Simulation summary

Task: estimate the r2SCAN+rVV10 result for AuBaAs$_2$ [Cmcm].
Answer: colour CIELAB (L*) 67, colour CIELAB (a*) 1, colour CIELAB (b*) 1 and colour CIELAB (C*) 2

Task: estimate the r²SCAN result for zirconium titanate (ZrTiO$_4$) [P1].
Answer: largest shear thickness coupling k2 3.4 %, largest clamped film e31f 1.12 C/m² and largest harvesting figure 4.7 GPa

Q: What does r2SCAN+U give for MnCoBi$_2$O$_6$ [C2/c] (remark: without LO-TO splitting)?
A: The highest zone-center phonon frequency is 626 cm-1.

Q: What does r2SCAN+rVV10 with HSE06 band edges give for a Mg-on-Cu substitution in CdCuAgSiTe$_4$ [I$\bar{4}$]?
A: The transition level above valence band (+1/0) is 1.15 eV and the transition level below conduction band (+1/0) is 0.01 eV.

Task: estimate the r²SCAN result for Mg2NbRh2 [Cmmm].
Answer: resistivity times mean free path along worst axis 14.3 ×10⁻¹⁶ Ω m²

Q: What does r²SCAN give for Pd$_5$BaSi$_3$ [Cmcm]?
A: The bulk modulus is 124 GPa.

Q: What does r²SCAN give for K2CuCl4·2H2O [P42/mnm]?
A: The net magnetic moment is 0.1 μB/atom.

Task: estimate the r²SCAN result for AlScCu$_2$S$_4$ [I$\bar{4}$2m].
Answer: lowest optical phonon at the zone centre (negative if imaginary) 70.66 cm⁻¹

Task: estimate the r²SCAN result for Ti$_4$C$_3$P [R$\bar{3}$m].
Answer: mean interband ε2 from 800 to 2500 nm 25

Q: What does HSE06 give for GaIn$_2$La$_3$ [P$\bar{3}$m1] (-0.75% uniaxial strain along [11-20]) (remark: without LO-TO splitting)?
A: The highest zone-center phonon frequency is 147 cm-1.

Task: estimate the r2SCAN+rVV10 result for Ce2SiCl2 [R-3m].
Answer: distance to the next valence band of its spin 0.00 eV

Q: What does PET-OMat-S (machine-learned potential) give for Zn$_2$HgS$_3$ [C2]?
A: The bulk modulus is 51 GPa.